At the DFT (r2SCAN) level, the La-Pt-Ga-Al compound LaPtGa2Al4 (space group P4/mmm) shows a density of electronic states at ε_F of 0.22 per eV per atom.

According to DFT (r2SCAN), the In-Ga-Sn compound In2Ga4Sn3 (space group C2/m) has a density of electronic states at ε_F of 0.43 per eV per atom.

At the DFT (r2SCAN) level, MnPd15Sn4 (space group P4/mmm) shows a density of electronic states at ε_F of 0.43 per eV per atom.

At the r²SCAN+rVV10 level, CoGa2Se4 (space group P-3m1) shows a density of electronic states at ε_F of 0.17 per eV per atom.

According to DFT (r2SCAN), the Y-Mg-Au compound YMg3Au2 (space group Pmc21) has a density of electronic states at ε_F of 0.46 per eV per atom.

At the DFT (r2SCAN) level, Mg4NbPd5 (space group P4/mmm) shows a density of electronic states at ε_F of 0.36 per eV per atom.

According to DFT (r2SCAN), Sr3Ge2N2 (space group P21/m) has a density of electronic states at ε_F of 0.15 per eV per atom.

At the DFT (r2SCAN) level, the Ho-Au-Al compound HoAuAl (space group Pnma) shows a density of electronic states at ε_F of 0.49 per eV per atom.

At the DFT (r2SCAN) level, the Y-Pd-Al compound YPd2Al4 (space group Pnma) shows a density of electronic states at ε_F of 0.35 per eV per atom.

According to DFT (r2SCAN), YZr2P3 (yttrium zirconium phosphide) (space group Immm) has a density of electronic states at ε_F of 0.34 per eV per atom.

According to DFT (r2SCAN), the Ti-Nb-Sn compound TiNbSn (space group P63/mmc) has a density of electronic states at ε_F of 0.85 per eV per atom.

At the DFT (r2SCAN) level, Al2Pt2NiCoTi2 (space group P-4m2) shows a density of electronic states at ε_F of 0.45 per eV per atom.

According to DFT (r2SCAN), MgCoRhGe (magnesium cobalt rhodium germanide) (space group F-43m) has a density of electronic states at ε_F of 0.23 per eV per atom.

According to DFT (r2SCAN), LaMnAgSi2 (lanthanum manganese silver silicide) (space group I-4m2) has a density of electronic states at ε_F of 0.40 per eV per atom.

According to DFT (r2SCAN), VCrMnSi (vanadium chromium manganese silicide) (space group F-43m) has a density of electronic states at ε_F of 0.53 per eV per atom.

At the DFT (r2SCAN) level, Hf6BSb2 (space group P-62m) shows a density of electronic states at ε_F of 0.27 per eV per atom.

At the DFT (r2SCAN) level, the La-Au-Zn compound La5Au2Zn (space group I4/mcm) shows a density of electronic states at ε_F of 0.99 per eV per atom.

At the DFT (r2SCAN) level, Mo2Ru6B (molybdenum ruthenium boride) (space group Fm-3m) shows a density of electronic states at ε_F of 0.50 per eV per atom.

At the DFT (r2SCAN) level, Y12Pd6In (space group Im-3) shows a density of electronic states at ε_F of 0.81 per eV per atom.

At the DFT (r2SCAN) level, YRh4B4 (yttrium rhodium boride) (space group P42/n) shows a density of electronic states at ε_F of 0.24 per eV per atom.

At the DFT (r2SCAN) level, Cr5P3 (chromium phosphide) (space group I4/mcm) shows a density of electronic states at ε_F of 0.71 per eV per atom.

According to DFT (r2SCAN), Cu5As (copper arsenide) (space group Cmme) has a density of electronic states at ε_F of 0.28 per eV per atom.

At the DFT (r2SCAN) level, the La-Ag-In compound La4Ag3In2 (space group C2/m) shows a density of electronic states at ε_F of 0.61 per eV per atom.

At the DFT (r2SCAN) level, the Co-In-Sn compound CoIn6Sn2 (space group P-62m) shows a density of electronic states at ε_F of 0.39 per eV per atom.

At the DFT (r2SCAN) level, Nd5Ge3C (space group P63/mcm) shows a density of electronic states at ε_F of 0.93 per eV per atom.

At the DFT (r2SCAN) level, Ba2PtSn3 (space group Fmmm) shows a density of electronic states at ε_F of 0.49 per eV per atom.

At the DFT (r2SCAN) level, SrCaAgSi3 (strontium calcium silver silicide) (space group Fmmm) shows a density of electronic states at ε_F of 0.12 per eV per atom.

At the DFT (r2SCAN) level, HfZrCoSi2 (hafnium zirconium cobalt silicide) (space group C2/m) shows a density of electronic states at ε_F of 0.36 per eV per atom.

At the DFT (r2SCAN) level, Sr2Pd2Si (space group Fdd2) shows a density of electronic states at ε_F of 0.12 per eV per atom.

At the DFT (r2SCAN) level, Zr2O (zirconium oxide) (space group P-3m1) shows a density of electronic states at ε_F of 0.28 per eV per atom.

At the r²SCAN+U level, Sr2TiTaO6 (strontium titanium tantalum oxide) (space group P4/mmm) shows a density of electronic states at ε_F of 0.13 per eV per atom.

According to DFT (r2SCAN), Pt2AgB (platinum silver boride) (space group Cmcm) has a density of electronic states at ε_F of 0.22 per eV per atom.